Computed values

Ga₃N₂As in I4̄m2, tetragonal / PET-OMat-S (machine-learned potential) / unit-cell volume (12 atoms) 181.7 Å³
KB6 in Pm-3m / r²SCAN / unit-cell volume (Z = 1) 74.62 Å³
Ca₂Ni₃Ge₂Si₂ in Cmcm, orthorhombic / r²SCAN / unit-cell volume (Z = 4) 595.8 Å³ / volume per atom 16.55 Å³
chromium(II) orthosilicate in Fddd, orthorhombic / r2SCAN+U / unit-cell volume (Z = 8) 615.4 Å³
AuAgCu₂ in I4/mmm, tetragonal / r2SCAN+D3(BJ) / unit-cell volume 113.1 Å³ / number of atoms in the cell 8
Sr₉Bi₃N₂ in P4/mmm, tetragonal / r2SCAN+rVV10 / unit-cell volume 435.7 Å³ / number of atoms in the cell 14
Cd3HgSe4 in P-43m / Stillinger-Weber (force field) / unit-cell volume 222.4 Å³ / number of formula units Z 1
arsenic triselenide in R3̄m, rhombohedral / PBE+D3(BJ) / unit-cell volume (hexagonal axes) 335.0 Å³ / number of atoms in the cell 15
BaHf₅Sn₃ in P4/mmm, tetragonal / r²SCAN / unit-cell volume (9 atoms) 229.1 Å³
CaPt₃Ge in P4mm, tetragonal / r²SCAN / unit-cell volume 92.50 Å³ / number of formula units Z 1
CuPtAsO₆ in C2/c, monoclinic / r2SCAN+U / unit-cell volume (Z = 4) 374.8 Å³
V2S in P4/nmm / r2SCAN+D3(BJ) / unit-cell volume (6 atoms) 82.88 Å³
PdIn in Cmcm, orthorhombic / vdW-DF3-opt2 / unit-cell volume 162.3 Å³ / number of formula units Z 4
Hf2Rh in I4/mmm / r²SCAN / unit-cell volume 111.0 Å³ / number of formula units Z 2 / volume per atom 18.50 Å³
Pb3HgSTe3 in Amm2 / PBEsol / unit-cell volume 505.3 Å³ / number of formula units Z 2
EuCuTeF in P4/nmm, tetragonal / r²SCAN / unit-cell volume 161.7 Å³ / number of atoms in the cell 8